| formula | symmetry | theory | result |
|---|---|---|---|
| SrRuO3 | Cmcm | MACE-MPA-0 (machine-learned potential) | cell volume 250.5 Å³; number of formula units Z 4; volume per atom 12.52 Å³ |
| BaZrWN4 | P2_1/m, No. 11 | DFT-r2SCAN | volume of the unit cell (Z = 2) 238.8 Å³; volume per atom 17.06 Å³ |
| AuGaSeTe | I2_12_12_1, No. 24 | PBEsol+D3 | unit cell volume 427.0 Å³; number of formula units Z 4; volume per atom 26.69 Å³ |
| Na3Sr3P2Sb | P-62m | vdW-DF2 | volume of the conventional unit cell 260.1 Å³; number of formula units Z 1; volume per atom 28.90 Å³ |
| Mg3Rh2Ir | Cmmm, No. 65 | DFT-PBEsol | unit cell volume (12 atoms) 175.8 Å³ |
| Pd2Ga2Al | P-3m1 | PET-OMat-S (machine-learned potential) | unit cell volume 83.33 Å³; number of formula units Z 1 |
| NaCuTe | P4/nmm | DFT-HSE06 | volume of the conventional unit cell (6 atoms) 137.8 Å³; volume per atom 22.97 Å³ |
| Hf4IrCu3 | Pmmm, No. 47 | DFT-r2SCAN | unit cell volume 135.1 Å³; number of atoms in the cell 8; volume per atom 16.89 Å³ |
| NaCu3Hf2O6 | P6_3/mcm, No. 193 | r2SCAN+U | unit cell volume 326.9 Å³; number of formula units Z 2; volume per atom 13.62 Å³ |
| hafnium silicate (HfSiO4) | I4_1/amd, No. 141 | DFT-HSE06 | conventional cell volume (24 atoms) 259.0 Å³; volume per atom 10.79 Å³ |
| zinc telluride (ZnTe) | - | DFT-r2SCAN | unit-cell volume 226.0 Å³; number of atoms in the cell 8; volume per atom 28.25 Å³ |
| NiPd4Pt8Al | P4/mbm, No. 127 | DFT-r2SCAN | unit cell volume (56 atoms) 827.7 Å³ |
| scheelite-type lanthanum arsenate | - | PET-OMAD-S (machine-learned potential) | volume of the unit cell 326.2 Å³; number of atoms in the cell 24 |
| ScIrCo4 | F-43m, No. 216 | DFT-PBEsol | unit-cell volume 295.9 Å³; number of formula units Z 4 |
| CrSe2 | Pa-3 | r2SCAN+rVV10 | unit-cell volume 226.2 Å³; number of formula units Z 4 |
| Ag2In6Sn | C2/m, No. 12 | DFT-r2SCAN | unit-cell volume 463.3 Å³; number of atoms in the cell 18 |